DFT results

Compound; Space group; Method; Result
Li2Tl2SeS3; C2, No. 5; r2SCAN meta-GGA; "electron density of states mass 0.28 m_e; effective density of conduction states at 300 K 3.8e+18 per cm³; distance to the next conduction band 1.29 eV; hole mass 0.88 m_e; hole density of states mass 1.2 m_e; effective density of valence states at 300 K 3.3e+19 per cm³"
PbSnTeO6; P-31c, No. 163; r2SCAN meta-GGA; "electron density of states mass 0.45 m_e; effective density of conduction states at 300 K 7.6e+18 per cm³; distance to the next conduction band 0.81 eV; hole mass 0.73 m_e; hole density of states mass 1.2 m_e; effective density of valence states at 300 K 3.1e+19 per cm³"
(NH4)2NaFeF6; Fm-3m, No. 225; r2SCAN+U; "electron density of states mass 32 m_e; effective density of conduction states at 300 K 4.6e+21 per cm³; distance to the next conduction band of its spin 0.00 eV; hole mass 11 m_e; hole density of states mass 10 m_e; effective density of valence states at 300 K 8.3e+20 per cm³"
LiCd4Ge5O14(OH); P-1, No. 2; r2SCAN meta-GGA; "electron density of states mass 0.32 m_e; effective density of conduction states at 300 K 4.6e+18 per cm³; distance to the next conduction band 1.49 eV; hole mass 9.7 m_e; hole density of states mass 8.3 m_e; effective density of valence states at 300 K 6e+20 per cm³"
Mg2MnSnO6; R3, No. 146; r2SCAN+U; "electron density of states mass 4.3 m_e; effective density of conduction states at 300 K 2.3e+20 per cm³; distance to the next conduction band of its spin 0.48 eV; distance to the conduction bottom of the other spin 0.91 eV; hole mass 8.4 m_e; hole density of states mass 16 m_e"
NiFe(PO4)2; R3, No. 146; r2SCAN+U; "electron density of states mass 2.7 m_e; effective density of conduction states at 300 K 1.1e+20 per cm³; distance to the next conduction band of its spin 0.28 eV; hole mass 17 m_e; hole density of states mass 10 m_e; effective density of valence states at 300 K 8.2e+20 per cm³"
BaSnAs2; I-42d, No. 122; r2SCAN+rVV10; "electron density of states mass 1.1 m_e; effective density of conduction states at 300 K 2.9e+19 per cm³; distance to the next conduction band 0.39 eV; hole mass 0.29 m_e; hole density of states mass 0.35 m_e; effective density of valence states at 300 K 5.2e+18 per cm³"
Li2HoIO6; R-3, No. 148; r2SCAN meta-GGA; "electron density of states mass 2.2 m_e; effective density of conduction states at 300 K 7.9e+19 per cm³; distance to the next conduction band 3.48 eV; hole mass 4.8 m_e; hole density of states mass 13 m_e; effective density of valence states at 300 K 1.2e+21 per cm³"